## Co15 Mn2 Y2 [R-3m]
r2SCAN meta-GGA results
saturation magnetisation μ_0M_s: 1.50 T
electron spin polarisation at εF: -46 %